At the PBEsol level, Sc2HfN2 [R-3m] shows a shear elastic modulus of 48 GPa and a Young's modulus of elasticity of 130 GPa.
According to r2SCAN+rVV10, K4MgI6 [R-3c] has a shear elastic modulus of 8 GPa and a Young's modulus of elasticity of 21 GPa.
At the r²SCAN level, MoRu3Al2 [P4/mmm] shows a shear elastic modulus of 111 GPa, a Young's modulus of elasticity of 288 GPa, a Poisson's ratio of 0.30, a ρ of 9.12 g/cm³, a bulk modulus under hydrostatic loading of 240 GPa and a universal elastic anisotropy index of 0.39.
At the r²SCAN level, Dy2FeGa8 [P4/mmm] shows a shear elastic modulus of 52.0 GPa, a Young's modulus of elasticity of 128 GPa, a Poisson's ratio of 0.23, a ρ of 7.93 g/cm³, a bulk modulus under hydrostatic loading of 80.0 GPa and a universal elastic anisotropy index of 0.07.